Calculated properties

| crystal | symmetry | functional | cell volume (hexagonal axes, 36 atoms) [Å³] |
|---|---|---|---|
| Ni3AuSb8 | R-3, no. 148 | PET-OMat-S (machine-learned potential) | 791.2 |